Calculated properties

formula, symmetry, functional, hyperbolic window width [eV], ⟨ε2^inter⟩ (800–2500 nm)
Mg2Ni2In, Immm, r²SCAN, 0.00, 25